First-principles data

Calculations on ordered MgSe₀.₈Te₀.₂ (I4/m, No. 87) with TASK (remark: doubtful) yield a m_e* of 0.33 m_e.
With r2SCAN+rVV10, we obtain for AuK₄I₃ (Cmmm, No. 65) a m_e* of 0.64 m_e.
Calculations on Al₂AgLiSe₃Te (P1, No. 1) with r2SCAN meta-GGA yield a m_e* of 0.22 m_e.
With r2SCAN+rVV10, we obtain for Y₂LiNaCl₈ (Cmmm, No. 65) a m_e* of 1.50 m_e.